Computed values

1. Sc10Sb3P5Te2 in Amm2: r2SCAN meta-GGA cell volume V (40 atoms) 891.6 Å³
2. Rh3Co2Ge3 in Pbam: r2SCAN meta-GGA unit-cell volume (16 atoms) 214.6 Å³, volume per atom 13.41 Å³
3. MoNbTaP3 in R3: r2SCAN+SOC unit-cell volume (hexagonal axes, Z = 3) 277.0 Å³
4. Mn3V2O8 in Cmce: r2SCAN+U unit cell volume (Z = 4) 618.8 Å³, volume per atom 11.90 Å³
5. Be4ZnS2Se3 in Imm2: PET-MAD-S 1.6 (machine-learned potential) unit-cell volume (Z = 2) 340.6 Å³, volume per atom 17.03 Å³
6. GaLaMg in P-62m: PET-OMat-S (machine-learned potential) unit cell volume 231.1 Å³, number of formula units Z 3, volume per atom 25.67 Å³
7. β-CuRbC2: HSE06 hybrid DFT conventional cell volume 103.7 Å³, number of atoms in the cell 4, volume per atom 25.94 Å³
8. AlTi8Sb2 in C2/m: PET-MAD-S 1.6 (machine-learned potential) cell volume V (Z = 2) 395.3 Å³, volume per atom 17.97 Å³
9. nickel orthotellurate (Ni3TeO6) in R3: SevenNet-l3i5 (machine-learned potential) unit-cell volume (hexagonal axes, 30 atoms) 322.3 Å³, volume per atom 10.74 Å³
10. AlSCl in Pmn2_1: r2SCAN+rVV10 unit cell volume 140.5 Å³, number of atoms in the cell 6
11. lanthanum tetraboride (LaB4) in P4/mbm: DFT (PBEsol) cell volume 219.0 Å³, number of atoms in the cell 20
12. Cu3Co3W2 in R32: DFT (PBEsol) unit cell volume (hexagonal axes, 24 atoms) 286.6 Å³
13. delta-vanadium nitride: DFT-LDA unit cell volume (8 atoms) 66.78 Å³
14. In2GaSb3 in I-4m2: PET-OMat-S+D3(BJ) (machine-learned potential) volume of the conventional unit cell 394.7 Å³, number of formula units Z 2
15. Zn2AgZr3 in P4/mmm: MACE-MPA-0 (machine-learned potential) conventional cell volume (6 atoms) 114.8 Å³, volume per atom 19.13 Å³
16. Sn4Cu4HfLu3 in P-43m: r2SCAN meta-GGA volume of the conventional unit cell (12 atoms) 248.4 Å³, volume per atom 20.70 Å³
17. α′-FeCo: DFT (PBEsol) unit-cell volume (Z = 1) 22.21 Å³
18. InTlPd3S2 in R-3m: r2SCAN meta-GGA conventional cell volume (hexagonal axes, Z = 3) 412.6 Å³, volume per atom 19.65 Å³
19. Zn3Se2Te in Imm2: B3LYP volume of the conventional unit cell 313.8 Å³, number of formula units Z 2, volume per atom 26.15 Å³
20. Heusler SnCuNi2: HSE06 hybrid DFT unit cell volume (16 atoms) 208.0 Å³
21. TaSCl in R3m: r2SCAN meta-GGA unit cell volume (hexagonal axes) 180.6 Å³, number of formula units Z 3
22. ScSBr in C2/m: r2SCAN+D3(BJ) volume of the unit cell 335.3 Å³, number of formula units Z 4, volume per atom 27.94 Å³
23. Al6Rh2CoRu3 in Cmmm: AM05 volume of the unit cell 308.7 Å³, number of atoms in the cell 24, volume per atom 12.86 Å³
24. PbLi2MgS4 in I-42m: PBEsol+D3(BJ) conventional cell volume (Z = 2) 348.4 Å³
25. RbB2F7 in Cm: r2SCAN+rVV10 unit cell volume (20 atoms) 303.2 Å³, volume per atom 15.16 Å³
26. Sc6O6SeS2 in P-31m: DFT (PBEsol) unit-cell volume 203.2 Å³, number of formula units Z 1
27. Cd2AsCl in P3m1: DFT (PBEsol) volume of the unit cell 114.7 Å³, number of atoms in the cell 4
28. Ti6TeSe3 in Amm2: r2SCAN+D3(BJ) cell volume V 384.9 Å³, number of formula units Z 2
29. RuFe2Ni in P4/mmm: PET-OMat-S (machine-learned potential) (remark: doubtful: it relaxed to a cell whose proportions differ from the given one's by over 8%) unit cell volume (4 atoms) 49.53 Å³, volume per atom 12.38 Å³
30. Zr2B in C2/m: HISS volume of the unit cell (12 atoms) 203.0 Å³
31. PdK2C2 in Immm: r2SCAN meta-GGA unit cell volume 243.9 Å³, number of formula units Z 2
32. CdAg2GeSe3S in Cm: r2SCAN+rVV10 unit cell volume 400.6 Å³, number of atoms in the cell 16, volume per atom 25.04 Å³